DFT results

SrCuCrS3 [Cmcm] was studied in r²SCAN (remark: may be too low, without LO-TO splitting), where its highest lattice vibrational frequency equals 351 cm^-1.

LaRuAl [Pnma] was studied in r²SCAN, where its atomic volume equals 20.6 Å³ per atom.

P63/mmc BN(0001) on I41/amd HfSiO4(101) was studied in r2SCAN+rVV10, where its W_sep equals 0.59 J/m2, its shortest interfacial contact distance equals 2.57 Å and its interfacial dipole shift equals -0.81 eV.

Ta4VSi3 [I4/mcm] was studied in r²SCAN, where its real part of the dielectric constant at a wavelength of 633 nm equals 3.4 and its imaginary part of the relative permittivity at 633 nm equals 27.

Within r2SCAN with spin–orbit coupling, electrons in As4Se3 [R-3m] (remark: The undoped crystal's own electrons and holes change the coefficient by 10 μV/K or more up to 10¹⁹ per cm³ at 300 K, up to 10²⁰ at 600 K and up to 10²⁰ at 900 K, and the second set's often at heavier doping and lower temperature too. Those values hang on the gap, and on giving electrons and holes the same relaxation time. r2SCAN usually makes a gap too narrow. HSE06 gives these bands a gap of 0.14 eV) is found to have a Seebeck coefficient at 300 K and a carrier concentration of 1e+18 cm⁻³ of -17 μV K⁻¹, a Seebeck coefficient at 300 K and a carrier concentration of 1e+19 cm⁻³ of -208 μV K⁻¹, a Seebeck coefficient at 300 K and a carrier concentration of 1e+20 cm⁻³ of -150 μV K⁻¹ and a Seebeck coefficient at 300 K and a carrier concentration of 1e+21 cm⁻³ of -38 μV K⁻¹.

Within r2SCAN+U, Sr3Mn2PuO9 [C2/m] is found to have a magnetic moment per atom of 0.00 μB/atom.

Within EAM (force field), the (100) surface of FePt2Ni8 [C2/m] (6.2 Å film) is found to have a surface formation energy of 2.96 J/m2.

Within r²SCAN, La2NiAu2 [C2/m] is found to have a bulk modulus B0 of 76 GPa.